Calculated properties

ZnHgS2 (Pna21, orthorhombic), +2% biaxial strain in the (001) plane by r2SCAN+rVV10 => energy difference ΔE with respect to the unstrained lattice 6.605 meV atom⁻¹, average in-plane stress (σ_xx + σ_yy)/2 (tensile > 0) 2.356 GPa